Computed values

r2SCAN gives LaCo3Ga2 in P6/mmm a hyperbolic bandwidth of 0.00 eV and a mean imaginary dielectric constant ε₂ due to interband transitions at wavelengths of 800 to 2500 nm of 40. r2SCAN predicts that ScZr3Pt2 in Pmc21 has a mean imaginary dielectric constant ε₂ due to interband transitions at wavelengths of 800 to 2500 nm of 32. GLLB-SC gives Mg3Cd2ZnS6 in P-4m2 a hole effective mass mh* harmonically averaged over directions of 0.658 m_e. r2SCAN gives Sr2Hf3O8 in C2/m (temp. 300 K) a grain-interior phonon thermal conductivity parallel to a at 100 nm grain size of 2.9 W/mK, a lattice thermal conductivity κL of an individual 100 nm crystallite along the b axis of 4.3 W/mK and a c-axis κph within one 100 nm crystallite of 4.8 W/mK. HSE06 predicts that K3AuH2 in P2_1/m has a computed smallest valence-to-conduction band separation at the same k-point of 3.03 eV, a computed E_gap with SO coupling of 2.86 eV and a computed direct gap Eg,dir with spin-orbit coupling included of 2.94 eV. r2SCAN predicts that CaBiO3 in P2_1/c has a mean Bader charge on calcium atoms of 1.61 e, a mean Bader charge on bismuth atoms of 2.25 e and a mean Bader charge on oxygen atoms of -1.29 e. r²SCAN+rVV10 predicts that the hafnium(0001) [P6_3/mmc]/TmTl(110) [Pm-3m] interface, coincidence cell 4 has a work per unit area to separate the interface into two free surfaces of 2.75 J/m^2, a shortest nearest-neighbor distance across the interface of 2.92 Å and a Φ(Hf) − Φ(TmTl) of 0.885 eV. r2SCAN predicts that B migration by the interstitial mechanism in AlAs (zinc-blende, charge -1) has a 3D migration barrier of 0.43 eV.